DFT results

K2SnAs2 (Ibam) | r²SCAN+rVV10 | electron effective mass along the b axis: 1.0 m0 | effective mass of electrons along the crystallographic a axis: 1.0 m0 | electron effective mass along [001]: 1.3 m0
Ti2CSi (Imm2) | vdW-DF2 (remark: doubtful: the cells may differ in a second way, such as a distortion that only some of them made, so their differences needn't come from the stated change) | N(E) within ~0.2 eV of EF: 0.985 states/eV per atom | average band velocity magnitude at EF: 1.878 10⁵ m/s
magnesium orthosilicate (Cmc2_1) | HSE06 | computed band gap Eg: 6.75 eV; vs experiment: Mg2SiO4 (forsterite, Pnma): band gap = 8.7 eV (300 K, normal-incidence specular reflectance)
AgAl7 (Cmmm), on the lattice of CuAl7 | HISS | computed band gap Eg: 0.00 eV